DFT results

Q: What does DFT-PBEsol give for TiNb₃H₈ in #221?
A: The volume of the unit cell (12 atoms) is 89.97 Å³.